{"compound": "Al in place of Si at the interface of TiSi(001) on Si(111)", "system": "1.95×10¹⁴ per cm²", "method": "HSE06", "remark": "a nearly equal site gives another shift; the contact is strongly strained; an idealized interface; the same calculation in r2SCAN failed its lab check", "segregation energy relative to bulk silicon [eV]": -1.12, "interface segregation energy with respect to a bulk-like site in TiSi [eV]": -0.58, "site energy inside TiSi with respect to that inside Si [eV]": -0.54}
{"compound": "CsLiCdF₄", "space_group": "P2₁/m, monoclinic", "method": "r²SCAN", "m_h* along c [m_e]": 12, "hole effective mass along b [m_e]": 19}
{"compound": "Cs₃(B₁₂H₁₂)Br", "space_group": "R3̄m, rhombohedral", "system": "electrons", "method": "r2SCAN + spin-orbit coupling", "peak τ-scaled power factor σS²/τ at room temperature under the constraint abs(S) ≥ 100 μV K⁻¹ [×10¹⁰ W/(m K² s)]": 2.7, "peak τ-scaled power factor σS²/τ at 600 K under the constraint abs(S) ≥ 100 μV K⁻¹ [×10¹⁰ W/(m K² s)]": 12, "peak τ-scaled power factor σS²/τ at 900 K under the constraint abs(S) ≥ 100 μV K⁻¹ [×10¹⁰ W/(m K² s)]": 31}
{"compound": "Y₂Ir₄AlSi₃", "space_group": "P4̄m2, tetragonal", "method": "r²SCAN", "ε″ (interband, 3 eV)": 10, "ε″ (interband, 5 eV)": 7.5}
{"compound": "Cr5B2P", "space_group": "I4/mcm", "method": "r²SCAN", "3d-projected local density of states at the Fermi level per eV per chromium atom": 0.98, "2p-projected local density of states at the Fermi level per eV per boron atom": 0.058, "3p-projected local density of states at the Fermi level per eV per phosphorus atom": 0.034}
{"compound": "La8Zn2Ga", "space_group": "C2/m", "method": "r²SCAN", "absorption cross section per particle volume (C_abs/V) for a small sphere immersed in water, 400 to 700 nm [μm²/μm³]": 15, "absorption cross section per particle volume (C_abs/V) for a small sphere immersed in water, 700 to 1350 nm [μm²/μm³]": 3.8}
{"compound": "Na₂PbI₄", "space_group": "Cmmm, orthorhombic", "method": "PET-OMat-S (machine-learned potential)", "min. optical phonon freq. at Γ (imag. as negative) [cm^-1]": 32.41}
{"compound": "ZrSnPtS₄Se₂", "space_group": "Cm, monoclinic", "method": "r2SCAN+rVV10", "density [g/cm³]": 5.464, "mean nearest-neighbor separation [Å]": 2.496, "unit-cell parameter a [Å]": 13.61, "cell length b [Å]": 3.667, "c lattice constant [Å]": 8.915, "cell angle beta (conventional cell) [degrees]": 109.2}